We ran r²SCAN on FePd6 (space group C2/m) and found that its E_above_hull is 10 meV/atom, its atomisation energy per atom is 4.29 eV/atom, its electronic DOS g(E_F) is 0.74 per eV per atom, its Sommerfeld constant without mass enhancement is 12.25 mJ/(mol K²) and its volumetric mass density is 11.26 g cm⁻³.
We ran r²SCAN on Fe5GaAl4 (space group P4/mmm) and found that its E_above_hull is 2 meV/atom, its atomisation energy per atom is 4.28 eV/atom, its electronic DOS g(E_F) is 0.21 per eV per atom, its Sommerfeld constant without mass enhancement is 5.0 mJ/(mol K²) and its volumetric mass density is 5.93 g cm⁻³.
When MgNiP (space group P4/nmm) is calculated with r²SCAN, the E_above_hull is 35 meV/atom, the atomisation energy per atom is 3.89 eV/atom, the electronic DOS g(E_F) is 0.49 per eV per atom, the Sommerfeld constant without mass enhancement is 3.48 mJ/(mol K²) and the volumetric mass density is 4.51 g cm⁻³.
We ran r²SCAN on YMn6Al6 (space group Imm2) and found that its E_above_hull is 33 meV/atom, its atomisation energy per atom is 3.78 eV/atom, its electronic DOS g(E_F) is 0.48 per eV per atom, its Sommerfeld constant without mass enhancement is 14.8 mJ/(mol K²) and its volumetric mass density is 4.75 g cm⁻³.
When ZrVCo (space group Amm2) is calculated with r²SCAN, the E_above_hull is 69 meV/atom, the atomisation energy per atom is 5.17 eV/atom, the electronic DOS g(E_F) is 0.83 per eV per atom, the Sommerfeld constant without mass enhancement is 5.85 mJ/(mol K²) and the volumetric mass density is 7.36 g cm⁻³.
When A15 Ta3Sn is calculated with r²SCAN, the E_above_hull is 0.0 meV/atom, the atomisation energy per atom is 6.87 eV/atom, the electronic DOS g(E_F) is 1.21 per eV per atom, the Sommerfeld constant without mass enhancement is 11.40 mJ/(mol K²), the volumetric mass density is 14.82 g cm⁻³ and the formation enthalpy with spin-orbit coupling is -0.092 eV/atom.
When Mn21Ru2C6 (space group Fm-3m) is calculated with r²SCAN, the E_above_hull is 109 meV/atom, the atomisation energy per atom is 4.34 eV/atom, the electronic DOS g(E_F) is 0.56 per eV per atom, the Sommerfeld constant without mass enhancement is 38.0 mJ/(mol K²) and the volumetric mass density is 7.34 g cm⁻³.
When Ac3I2O10 (space group I4/mmm) is calculated with r²SCAN, the E_above_hull is 0.0 meV/atom, the atomisation energy per atom is 4.92 eV/atom, the electronic DOS g(E_F) is 0.12 per eV per atom, the Sommerfeld constant without mass enhancement is 4.3 mJ/(mol K²), the volumetric mass density is 7.94 g cm⁻³ and the formation enthalpy with spin-orbit coupling is -2.133 eV/atom.
We ran r²SCAN on Zr6IrAl2 (space group P-62m) and found that its E_above_hull is 20 meV/atom, its atomisation energy per atom is 5.89 eV/atom, its electronic DOS g(E_F) is 1.14 per eV per atom, its Sommerfeld constant without mass enhancement is 24.21 mJ/(mol K²), its volumetric mass density is 7.02 g cm⁻³ and its formation enthalpy with spin-orbit coupling is -0.506 eV/atom.
When Pd5Sn2 (space group Ibam) is calculated with r²SCAN, the E_above_hull is 16 meV/atom, the atomisation energy per atom is 4.36 eV/atom, the electronic DOS g(E_F) is 0.41 per eV per atom, the Sommerfeld constant without mass enhancement is 6.79 mJ/(mol K²), the volumetric mass density is 10.88 g cm⁻³ and the formation enthalpy with spin-orbit coupling is -0.489 eV/atom.
When La3Ga (space group P63/mmc) is calculated with r²SCAN, the E_above_hull is 31 meV/atom, the atomisation energy per atom is 4.01 eV/atom, the electronic DOS g(E_F) is 1.13 per eV per atom, the Sommerfeld constant without mass enhancement is 10.64 mJ/(mol K²) and the volumetric mass density is 6.72 g cm⁻³.
When Ca2Ni2Sn3 (space group C2/m) is calculated with r²SCAN, the E_above_hull is 94 meV/atom, the atomisation energy per atom is 3.74 eV/atom, the electronic DOS g(E_F) is 0.46 per eV per atom, the Sommerfeld constant without mass enhancement is 7.56 mJ/(mol K²), the volumetric mass density is 6.12 g cm⁻³ and the formation enthalpy with spin-orbit coupling is -0.416 eV/atom.